Calculated properties

Li2MnSiSe4 (I-42m) (+2.25% equibiaxial strain in (001)) was studied in PBEsol+DMFT, where its largest lasting magnetic moment of any d shell in the paramagnetic regime equals 4.843 Bohr magnetons and its largest instantaneous d-shell moment m_inst equals 4.859 Bohr magnetons.